Computed values

With r²SCAN, we obtain for the copper nickel carbide Cu$_{3}$Ni$_{3}$C$_{2}$ [R$\bar{3}$] ((2+2) SL) a volumetric mass density of 7.901 g/cc, an avg. NN distance r$_{NN}$ of 1.879 Å, a unit cell dimension a of 4.663 Å, a cell parameter along the c axis of 26.17 Å, a mean separation ⟨d⟩ between nickel and its 2 closest neighbors of 1.852 Å and a mean separation ⟨d⟩ between copper and its 2 closest neighbors of 1.967 Å.
With r²SCAN+rVV10, we obtain for the lithium strontium bromide Li$_{2}$SrBr$_{4}$ [C2/m] a m$_{h}$* (3° from a*) of 1.2 m₀, a b-axis hole effective mass of 2.2 m₀ and an effective hole mass along a direction tilted 3° from the c axis of 9.2 m₀.
With r²SCAN+U, we obtain for the manganese titanium vanadium oxide MnTiV$_{4}$O$_{12}$ [C2] an effective electron mass at 5° to the [10$\bar{1}$] direction of 2.1 m₀, a conduction-band effective mass along b of 2.9 m₀ and an electron m* at 29° relative to the a–b plane normal of 3.8 m₀.
With r²SCAN with HSE06 band edges, we obtain for Sb vacancy in La3Cu3Sb4 [I-43d] a (0/-1) thermodynamic transition level above the valence band edge of 0.32 eV and a (0/-1) thermodynamic transition level below the conduction band edge of 0.22 eV.
With PBEsol, we obtain for the Y-Cu compound Y$_{3}$Cu$_{2}$ [Cmmm] a lowest optical phonon frequency at Γ (imaginary shown as negative) of 86.04 cm^-1.
With r²SCAN, we obtain for YWN3 [R3c] a total magnetic moment per atom of 0.00 μ_B/atom.
Calculations on a Sr monovacancy ($\mathrm{V_{Sr}}$) in Sr$_{2}$MgTeO$_{6}$ [C2/m] (in the growth limit that most favours this defect) with r²SCAN with HSE06 band edges yield a formation energy at the VBM for charge state +1 of 3.77 eV, a formation energy at the VBM for charge state -1 of 4.54 eV and a formation energy at the VBM for charge state -2 of 5.89 eV.
With optPBE-vdW, we obtain for Zr4GaSi [I422] a calculated bandgap of 0.00 eV.
With r²SCAN, we obtain for Cd substituting for Mg (8-fold site) in Mg5Au3 [P63/mcm] (1 in 20) a substitution energy E$_{sub}$ of 0.40 eV.
With r²SCAN, we obtain for the yttrium zirconium boride YZrB$_{4}$ [P6/mmm] a bulk modulus B$_{0}$ of 202 GPa.
Calculations on Nd-site Zr ($\mathrm{Zr_{Nd}}$) in matlockite-type neodymium oxychloride (in the growth limit that most favours this defect) with r²SCAN with HSE06 band edges yield a midgap formation energy of -0.47 eV.
Calculations on the bismuth manganese palladium oxide Bi$_{2}$MnPd$_{3}$O$_{8}$ [P$\bar{1}$] with r²SCAN+U yield a V/N of 12.6 Å³/atom.
Calculations on Hf$_{2}$Zr$_{3}$P$_{2}$Te$_{4}$ [R$\bar{3}$m] with r²SCAN+rVV10 yield a V/N of 23.3 Å³/atom.
With r²SCAN, we obtain for the dysprosium tin sulfide Dy$_{2}$SnS$_{5}$ [Pbam] a dimensionless Fröhlich coupling strength for electrons of 0.641, an electron polaron binding energy of 22 meV, a polaronic electron mass of 0.27 m₀, a Fröhlich coupling constant α for holes of 1.21, a polaron binding energy E$_{p}$ (holes) of 42 meV and a polaron effective mass m$_{p}$* (holes) of 1.1 m₀.
Calculations on hexagonal cadmium selenide with HSE06 with spin–orbit coupling yield a thermopower S (undoped, a direction, 900 K) of -618 μV/K and a Seebeck coefficient along c at zero doping and T = 900 K of -647 μV/K.
Calculations on D019 WIr$_{3}$ (10$\bar{1}$1) (16.1 Å thin film) with PBEsol yield an E$_{vac}$ − E$_{F}$ of 5.00 eV.